Computed values

Calculations on C8H6Cl2CuN2 (space group C2/m) with r2SCAN+rVV10 yield an elastic modulus c44 of 17.9 GPa, an elastic modulus c55 of 6.5 GPa, an elastic modulus c66 of 3.6 GPa, an elastic modulus c15 of -2.1 GPa, an elastic modulus c25 of 1.4 GPa and an elastic modulus c35 of 4.0 GPa. With DFT (r2SCAN), we obtain for Mg3WN4 (space group Pmn21) an elastic modulus c44 of 68.7 GPa, an elastic modulus c55 of 73.5 GPa and an elastic modulus c66 of 60.7 GPa. With r2SCAN and HSE06, we obtain for KCoAu3(CN)6 (space group P312) an elastic modulus c11 of 33.4 GPa, an elastic modulus c12 of 19.9 GPa, an elastic modulus c13 of 51.9 GPa, an elastic modulus c33 of 149 GPa, an elastic modulus c44 of 25.5 GPa and an elastic modulus c15 of -9.6 GPa. With DFT (r2SCAN), we obtain for Tl2CeF6 (space group Immm) an elastic modulus c44 of 7.2 GPa, an elastic modulus c55 of 2.4 GPa and an elastic modulus c66 of 15.4 GPa. With DFT (r2SCAN), we obtain for YLa2Ca (space group R-3m) an elastic modulus c11 of 49.3 GPa, an elastic modulus c12 of 15.4 GPa, an elastic modulus c13 of 7.7 GPa, an elastic modulus c33 of 54.7 GPa, an elastic modulus c44 of 14.6 GPa and an elastic modulus c14 of 9.2 GPa. With DFT (r2SCAN), we obtain for TiZrSc3 (space group Amm2) an elastic modulus c11 of 136 GPa, an elastic modulus c12 of 41.7 GPa, an elastic modulus c13 of 29.8 GPa, an elastic modulus c22 of 127 GPa, an elastic modulus c23 of 41.4 GPa and an elastic modulus c33 of 116 GPa. Calculations on CuIr3Ti4 (space group Fmmm) with DFT (r2SCAN) yield an elastic modulus c11 of 287 GPa, an elastic modulus c12 of 189 GPa, an elastic modulus c13 of 166 GPa, an elastic modulus c22 of 271 GPa, an elastic modulus c23 of 206 GPa and an elastic modulus c33 of 266 GPa. Calculations on monoclinic double perovskite strontium yttrium niobate with DFT (r2SCAN) yield an elastic modulus c44 of 81.0 GPa, an elastic modulus c55 of 72.8 GPa, an elastic modulus c66 of 85.6 GPa, an elastic modulus c15 of -1.3 GPa, an elastic modulus c25 of 6.6 GPa and an elastic modulus c35 of -7.8 GPa.